Computed values

Within DFT-r2SCAN, MgZnSbN3 (space group No. 8) is found to have a cell volume V (12 atoms) of 158.4 Å³. NbMoPt6 (space group No. 123) was studied in DFT-PBEsol, where its unit-cell volume (8 atoms) equals 122.1 Å³. Within DFT-PBEsol, SnB2O3F2 (space group P31m) is found to have a unit-cell volume of 83.05 Å³, a number of formula units Z of 1 and a volume per atom of 10.38 Å³. CaMn2NP (space group No. 63) was studied in PET-OMat-S (machine-learned potential), where its cell volume V equals 257.4 Å³ and its number of atoms in the cell equals 20.